Calculations on CsMnBi in P4/nmm with r2SCAN + spin-orbit coupling yield an orbital moments (spins along a, Mn) of 0.048 μB.